Calculated properties

| Formula | Space group | Method | Result |
|---|---|---|---|
| tetragonal Be₃FeCoZn₃ | P4̄m2 | SevenNet-l3i5 (machine-learned potential) | cell volume 87.96 Å³; number of atoms in the cell 8 |
| orthorhombic ZrTiNi₂InSb | Fdd2 | DFT-HSE06 | cell volume 861.3 Å³; number of formula units Z 8; volume per atom 17.94 Å³ |